Calculations on tetragonal BeHNi2 [I-4m2] with DFT-r2SCAN yield a magnetization M of 0.00 μB/atom.

Calculations on orthorhombic B2F7Rb [Imm2] with r2SCAN0 yield a magnetization M of 0.00 μB/atom.

With r2SCAN+rVV10, we obtain for NaCu5S3 [P6322] a magnetization M of 0.00 μB/atom.

With DFT-PBE, we obtain for orthorhombic B6CeCo2 [Immm] a magnetization M of 0.00 μB/atom.

With r2SCAN+rVV10, we obtain for rhombohedral MgP2W [R-3m] a magnetization M of 0.00 μB/atom.

Calculations on KHTeO3 [P21] with DFT-r2SCAN yield a magnetization M of 0.00 μB/atom.

Calculations on Zn2Si2O3(PO4)2 [P1] with DFT-r2SCAN yield a magnetization M of 0.00 μB/atom.

Calculations on cubic cesium perchlorate [P-43m] with DFT-HSE06 yield a magnetization M of 0.00 μB/atom.

With DFT-r2SCAN, we obtain for tetragonal Li2Sb2Sn [I-42d] a magnetization M of 0.00 μB/atom.

With DFT-r2SCAN, we obtain for TiCoAs [F-43m] (on the lattice of TiCoSb) a magnetization M of 0.00 μB/atom.

With r2SCAN+U+rVV10, we obtain for orthorhombic Cl4Li2Ti [Imma] a magnetization M of 0.00 μB/atom.

With DFT (LDA), we obtain for tetragonal AcBi2LiTe [P4/nmm] a magnetization M of 0.00 μB/atom.

Calculations on orthorhombic MoO6RbTa [Ima2] with DFT-r2SCAN yield a magnetization M of 0.00 μB/atom.

Calculations on hexagonal IO7Sb5 [P-62c] with r2SCAN+rVV10 yield a magnetization M of 0.00 μB/atom.

With DFT-r2SCAN, we obtain for Ni3Fe3Se5S3 [R3m] a magnetization M of 0.02 μB/atom.

Calculations on LuNiCd5 [Cmcm] with DFT-r2SCAN yield a magnetization M of 0.00 μB/atom.

Calculations on monoclinic F6MoTl [C2/m] with DFT-r2SCAN (remark: the magnetic order is undecided) yield a magnetization M of 0.12 μB/atom.

Calculations on hexagonal AgBa2ClO2 [P-6m2] with r2SCAN+rVV10 yield a magnetization M of 0.00 μB/atom.

Calculations on cubic PtZn [Pm-3m] with DFT-PBE yield a magnetization M of 0.00 μB/atom.

With DFT-r2SCAN, we obtain for cubic LuAP [Ia-3] a magnetization M of 0.00 μB/atom.

Calculations on cubic BaBiCeNaO6 [F-43m] with DFT-r2SCAN yield a magnetization M of 0.00 μB/atom.

Calculations on orthorhombic PbPt5Re4 [Cmmm] with DFT-PBE yield a magnetization M of 0.00 μB/atom.

With DFT-r2SCAN, we obtain for orthorhombic CuGePS [Pca2_1] a magnetization M of 0.00 μB/atom.

With rev-vdW-DF2, we obtain for monoclinic Ta2Te3 [C2/m] a magnetization M of 0.00 μB/atom.

With DFT-HSE06, we obtain for CsK2AsO4 [I-42m] a magnetization M of 0.00 μB/atom.

With DFT-r2SCAN, we obtain for LiCu3TiS4 [P-43m] a magnetization M of 0.00 μB/atom.

Calculations on orthorhombic Mn2S3SeSn [Amm2] with DFT-HSE06 yield a magnetization M of 0.00 μB/atom.

Calculations on KEuS2 [R-3m] with DFT-r2SCAN (remark: the magnetic order is undecided) yield a magnetization M of 1.50 μB/atom.

Calculations on tetragonal lithium calcium silicate [I-42m] with DFT-PBEsol yield a magnetization M of 0.00 μB/atom.

Calculations on Na5Co2S4Br [I4mm] with DFT-r2SCAN yield a magnetization M of 0.00 μB/atom.

With DFT-r2SCAN, we obtain for monoclinic O4Rb5Tl [P2_1/m] a magnetization M of 0.00 μB/atom.

With DFT-r2SCAN, we obtain for CuV2O6 [P4/mmm] (remark: the magnetic order is undecided) a magnetization M of 0.11 μB/atom.